{"compound": "trigonal Mg2Hg2S3Se", "space_group": "#156", "method": "HSE06", "unit cell volume (8 atoms) [Å³]": 201.3}
{"compound": "perovskite LaRhO3", "method": "HSE06", "unit cell volume (20 atoms) [Å³]": 246.6, "volume per atom [Å³]": 12.33}
{"compound": "hexagonal CsIrTe2 (cesium iridium telluride)", "space_group": "#194", "method": "PET-MAD-S 1.6 (machine-learned potential)", "unit cell volume [Å³]": 248.8, "number of formula units Z": 2}
{"compound": "trigonal Ni2NBr", "space_group": "#156", "method": "PBEsol", "unit cell volume [Å³]": 55.10, "number of atoms in the cell": 4}
{"compound": "SrHN", "space_group": "Cmcm", "method": "PBEsol", "unit cell volume [Å³]": 175.6, "number of formula units Z": 4, "volume per atom [Å³]": 14.64}
{"compound": "hexagonal Zr-Ru-Ga compound Zr2RuGa3", "space_group": "#194", "method": "r2SCAN", "unit cell volume [Å³]": 200.2, "number of formula units Z": 2}
{"compound": "Sn2Pb3Si3", "space_group": "R3m", "method": "LDA", "unit cell volume (hexagonal axes, 24 atoms) [Å³]": 732.6}
{"compound": "trigonal Cd2SeTe", "space_group": "#156", "method": "PBE", "unit cell volume [Å³]": 130.7, "number of formula units Z": 1}
{"compound": "tetragonal GdCuInO4 (gadolinium copper indium oxide)", "space_group": "#107", "method": "PET-OMat-S (machine-learned potential)", "unit cell volume (14 atoms) [Å³]": 174.9}
{"compound": "La2Al2SeS3", "space_group": "Cm", "method": "r2SCAN", "unit cell volume (16 atoms) [Å³]": 370.9}
{"compound": "Sr2CaInO", "space_group": "P4/mmm", "method": "LAK", "unit cell volume [Å³]": 137.1, "number of formula units Z": 1}
{"compound": "orthorhombic Ag2HfSiO5", "space_group": "#69", "method": "r2SCAN", "unit cell volume [Å³]": 1826, "number of atoms in the cell": 144, "volume per atom [Å³]": 12.68}